| formula | space group | case | theory | remark | result |
|---|---|---|---|---|---|
| Sc2In4O9 | P-3c1, No. 165 | point defect Sn_In, 4d (1/3, 2/3, z) with z = 0.31 | r2SCAN with HSE06 band edges | - | donor level (+1/0) above Ev 3.99 eV; donor level (+1/0) below Ec 0.02 eV |
| CaAl2Si2-type BaMg2As2 | - | point defect Mg_Ba | DD-RSH-CAM | further charges may be stable | transition level (+2/0) above Ev 0.09 eV; transition level (+2/0) below Ec 1.74 eV |
| Ca3SbBO3 | P63/mmc, No. 194 | point defect N_O | DD-RSH-CAM | further charges may be stable | acceptor level (0/−1) above Ev 0.70 eV; acceptor level (0/−1) below Ec 2.75 eV |
| Cu2Al2Te3S | C2 | F on S's site | HSE | - | transition level (+1/−1) above Ev 1.22 eV; transition level (+1/−1) below Ec 0.84 eV |
| amorphous Si2N2O | - | As on O's site, mean over sites | HSE | this method failed its lab check in oxides; a learned potential made the glass | donor level (+1/0) above Ev 1.47 eV; donor level (+1/0) below Ec 3.21 eV; acceptor level (0/−1) above Ev 2.16 eV; acceptor level (0/−1) below Ec 2.52 eV; transition level (+1/−1) above Ev 1.82 eV; transition level (+1/−1) below Ec 2.87 eV |
| Ag3PSe4 | Pmn21 | F on Se's site, site 4b at 0.23 0.64 0.5 | HSE | - | donor level (+1/0) above Ev 1.38 eV; donor level (+1/0) below Ec 0.02 eV |
| BaSiN2 | Cmce | Si vacancy | r2SCAN with HSE06 band edges | - | transition level (−3/−4) above Ev 2.25 eV; transition level (−3/−4) below Ec 1.87 eV |
| Ag5(PO4)Se | P4/nmm, No. 129 | point defect H_i | DD-RSH-CAM | - | donor level (+1/0) above Ev 1.83 eV; donor level (+1/0) below Ec 0.02 eV |
| CaGa2O4 | Pna21 | O vacancy, site 4a at 0.09 0.13 0.52 | HSE | further charges may be stable | transition level (+2/0) above Ev 3.05 eV; transition level (+2/0) below Ec 1.82 eV |
| Cu2GaAlSe2S2 | C2, No. 5 | point defect V_Ga | HSE | - | acceptor level (0/−1) above Ev 0.11 eV; acceptor level (0/−1) below Ec 2.06 eV |
| Ga2AlN3 | Imm2 | N vacancy, site 4d at 0 0.16 0.76 | r2SCAN with HSE06 band edges | - | triple donor level (+3/+2) above Ev 0.38 eV; triple donor level (+3/+2) below Ec 3.38 eV; double donor level (+2/+1) above Ev 0.51 eV; double donor level (+2/+1) below Ec 3.26 eV; donor level (+1/0) above Ev 3.17 eV; donor level (+1/0) below Ec 0.59 eV |
| ZrO2 | P42/nmc | interstitial Fe | DD-RSH-CAM | - | donor level (+1/0) above Ev 6.35 eV; donor level (+1/0) below Ec 0.31 eV |
| BiMg2O2(PO4) | Pnma, No. 62 | point defect Cl_O, 8d: 0.0, 0.5, 0.83 | r2SCAN with HSE06 band edges | - | donor level (+1/0) above Ev 4.11 eV; donor level (+1/0) below Ec 0.98 eV; acceptor level (0/−1) above Ev 4.62 eV; acceptor level (0/−1) below Ec 0.46 eV |
| LiGaSi2O6 clinopyroxene | C2/c, No. 15 | point defect V_Ga | r2SCAN with HSE06 band edges | The perfect crystal gains by a distortion that a defect or a carrier set off in another calculation, so it is probably unstable at 0 K, and these numbers are for the undistorted form | triple acceptor level (−2/−3) above Ev 3.58 eV; triple acceptor level (−2/−3) below Ec 2.94 eV |
| CaBi4O9 | P2/c | interstitial H | r2SCAN with HSE06 band edges | further charges may be stable | transition level (+1/−1) above Ev 1.44 eV; transition level (+1/−1) below Ec 0.75 eV |
| CdZnTe2 | Cm | Al on Zn's site, site 2a at 0.75 0 0.25 | r2SCAN+rVV10 with HSE06 band edges | - | donor level (+1/0) above Ev 1.82 eV; donor level (+1/0) below Ec 0.01 eV |